Simulation summary

Q: What does r2SCAN give for monoclinic Fe2Ni2Ir (space group C2/m, #12)?
A: The nearest neighbours (Fe–Ni) is 2.51 Å and the nearest neighbours (Fe–Ir) is 2.55 Å.

Q: What does r2SCAN give for tetragonal MgHf2Au2 (space group P4/mbm, #127)?
A: The nearest neighbours (Hf–Au) is 2.76 Å and the nearest neighbours (Mg–Au) is 2.93 Å.

Task: estimate the r2SCAN+rVV10 result for tetragonal BiGe5Te4 (space group I4/mmm, #139).
Answer: nearest neighbours (Bi–Ge) 2.95 Å and nearest neighbours (Ge–Te) 2.95 Å

Task: estimate the r2SCAN result for orthorhombic Ni3Cu2Zn3 (space group Immm, #71).
Answer: nearest neighbours (Ni–Zn) 2.44 Å and nearest neighbours (Cu–Cu) 2.46 Å

Task: estimate the r2SCAN+U+rVV10 result for monoclinic Fe2PuI8 (space group C2/m, #12).
Answer: nearest neighbours (Fe–I) 2.54 Å and nearest neighbours (Pu–I) 3.00 Å

Task: estimate the r2SCAN result for tetragonal BaNi2In2 (space group P4/nmm, #129).
Answer: nearest neighbours (Ni–In) 2.61 Å and nearest neighbours (Ba–Ni) 3.37 Å

Task: estimate the r2SCAN+U result for CuMn2(AsO4)2 (space group P-1).
Answer: nearest neighbours (As–O) 1.67 Å, nearest neighbours (Cu–O) 1.92 Å and nearest neighbours (Mn–O) 2.07 Å

Task: estimate the r2SCAN+rVV10 result for monoclinic CsTlCuCl6 (space group C2, #5).
Answer: nearest neighbours (Cu–Cl) 2.28 Å, nearest neighbours (Tl–Cl) 2.51 Å and nearest neighbours (Cs–Cl) 3.38 Å

Task: estimate the r2SCAN result for triclinic AuRu(SO4)2 (space group P-1, #2).
Answer: nearest neighbours (S–O) 1.46 Å, nearest neighbours (Ru–O) 2.03 Å and nearest neighbours (Au–O) 2.04 Å

Q: What does r2SCAN give for rhombohedral Ca2Au15Sb2 (space group R-3m, #166)?
A: The nearest neighbours (Au–Au) is 2.75 Å, the nearest neighbours (Sb–Sb) is 2.92 Å and the nearest neighbours (Ca–Au) is 3.23 Å.

Q: What does r2SCAN+U give for monoclinic Pb2InNpCl8 (space group P2/m, #10)?
A: The nearest neighbours (Np–Cl) is 2.75 Å, the nearest neighbours (Pb–Cl) is 2.82 Å and the nearest neighbours (In–Cl) is 3.09 Å.

Task: estimate the r2SCAN result for tetragonal La3Co2B2N3 (space group I4/mmm, #139).
Answer: nearest neighbours (B–N) 1.48 Å, nearest neighbours (Co–B) 2.11 Å and nearest neighbours (La–N) 2.55 Å

Q: What does r2SCAN give for tetragonal Ru2AlP (space group P4/mmm, #123)?
A: The nearest neighbours (Ru–P) is 2.50 Å and the nearest neighbours (Ru–Al) is 2.60 Å.

Task: estimate the r2SCAN result for monoclinic Hf3Zr2Fe2 (space group C2/m, #12).
Answer: nearest neighbours (Hf–Fe) 2.58 Å and nearest neighbours (Zr–Fe) 2.60 Å

Q: What does r2SCAN give for hexagonal TiPdGe (space group P-62m, #189)?
A: The nearest neighbours (Pd–Ge) is 2.48 Å and the nearest neighbours (Ti–Ge) is 2.72 Å.

Task: estimate the r2SCAN+U result for triclinic iron aluminate (space group P1, #1).
Answer: nearest neighbours (Al–O) 1.81 Å and nearest neighbours (Fe–O) 1.96 Å